According to SOGGA, TaPdS2 (space group R-3m, rhombohedral) (cell parameters taken from VPdS2) has a density of states within about 0.2 eV of the Fermi level of 0.261 states/eV per atom and a mean Fermi velocity of 6.044 10⁵ m/s.
At the DD-r2SCANH with spin-orbit coupling level, zinc orthostannate (Zn2SnO4) (space group P4122, tetragonal) shows an excess of the least direct gap over the band gap by DD-r2SCANH of 0.00 eV.
According to r2SCAN, a pair made of the H interstitial and a Zr vacancy (H_i–V_Zr) in baddeleyite (zirconium dioxide) (remark: the host may rearrange around v_Zr–H_i(0); the host may rearrange around v_Zr(-1); v_Zr can rearrange into a lower defect) has a binding energy (positive if they attract) (v_Zr(-1) + H_i(+1) → v_Zr–H_i(0)) of 1.54 eV.
At the r2SCAN level, Ti6Pb2O (space group P-3m1, trigonal) shows a reflectance (450 nm) of 47 %, a reflectance (550 nm) of 47 %, a reflectance (633 nm) of 51 % and a reflectance (650 nm) of 51 %.
According to r2SCAN+rVV10, NbS3 (space group P21/m) has a unscreened plasma energy of free electrons of 4.88 eV, a least unscreened plasma energy over polarisations of 1.62 eV, a lowest plasmon of 8.74 eV, a sunlight absorbed by an opaque piece of 57 % and a width of hyperbolic range of 1.38 eV.
At the r2SCAN+D3(BJ) level, aluminum monotelluride (AlTe) (space group R-3m, rhombohedral) (initial symmetry C2/m) (remark: without LO-TO splitting) shows a highest zone-center phonon frequency of 445 cm⁻¹.
According to r2SCAN, a PdIn/AlGaN2(000-1) stack has an interface energy of 1.93 J/m².
At the r2SCAN level, HfRhGe2 (space group Pbam) shows a mean interband ε2 from 800 to 2500 nm of 36.